Simulation summary

When Mg2NiCo2O5 (#139) is calculated with r2SCAN+U, the unit-cell volume (Z = 2) is 188.0 Å³.